Compound & Space group & Functional & Lowest q = 0 optical phonon frequency ν$_{opt}$ (minus sign if imaginary) [cm-1] \\
\hline
ClH$_2$Lu & R$\bar{3}$m & rVV10 & 51.24 \\
Hg$_3$Te$_4$Zn & Amm2 & GGA-PBEsol & 15.95 \\